Within r²SCAN+D3(BJ), a 2D sheet of In₃SeF₇ in P3m1 (1 monolayer) (remark: doubtful) is found to have a surface electron affinity of 4.3 eV.
Within r2SCAN, a (111̄)-oriented surface of CuGaSeS in Cc (S termination above Ga, from the bulk band edges) is found to have a surface electron affinity of 4.4 eV.
A (001)-oriented surface of CaCuCrS₃ in P2₁/m (S termination above S and Cr, from the bulk band edges) was studied in HSE06, where its surface electron affinity equals 4.1 eV.
Within PBEsol, a (100)-oriented surface of ordered Ga₀.₆Al₀.₄P in Imm2 (5.8 Å thick film) is found to have a surface electron affinity of 5.2 eV.
A (010)-oriented surface of SnSiS₃ in P2₁/c (Sn termination above S and S, from the bulk band edges) was studied in r²SCAN+rVV10, where its surface electron affinity equals 3.0 eV.
A (101)-oriented surface of TiSn₂O₆ in P4₂/mnm (O termination above Ti, from the bulk band edges) was studied in r2SCAN, where its surface electron affinity equals 5.6 eV.
A (011̄5)-oriented surface of delafossite SmCuO₂ (a half-occupied layer of SmO₂ termination above Cu, from the bulk band edges) was studied in HSE06 (remark: 4f levels left out), where its surface electron affinity equals 2.1 eV.
A (001)-oriented surface of CaBiO₂F in P2₁/m (Bi termination above O, from the bulk band edges) was studied in r2SCAN, where its surface electron affinity equals 1.8 eV.
Within HSE06, a (101̄0)-oriented surface of BaSrZn₂O₂Se₂ in P3m1 (a half-occupied layer of Zn₂O₂ termination above BaSe, from the bulk band edges) is found to have a surface electron affinity of 2.1 eV.
Within PBEsol+D3(BJ), a (010)-oriented surface of Na₅InO₄ in Pmmn (11.4 Å thick film) is found to have a surface electron affinity of 1.8 eV.
Within HISS, a (001)-oriented film of CaMgS₂ (thickness ≈ 8 Å, indices referred to the ordered cell) is found to have an electron affinity of 1.5 eV.
Within HSE06, the (0001) surface of ZnFeIrO6 in P-31c (ending in half a plane of Zn over 3 O, from the bulk band edges) is found to have a surface electron affinity of 5.9 eV.
The (010) surface of Mg2Zn3S4Se in Cm (5.9 Å film) was studied in OFR2, where its surface electron affinity equals 3.2 eV.
A (112̄0)-oriented surface of InGa₃PAs₃ in R3m (6.1 Å thick film) was studied in AM05, where its surface electron affinity equals 4.6 eV.
A (001)-oriented surface of Ba₄PtTi₂O₁₀ in Cmce (a half-occupied layer of O termination above TiO₂, from the bulk band edges) was studied in r2SCAN, where its surface electron affinity equals 2.9 eV.
A (101̄0)-oriented surface of Sr₃GaN₃ in P6₃/m (Sr termination above N and Sr, from the bulk band edges) was studied in HSE06, where its surface electron affinity equals 2.0 eV.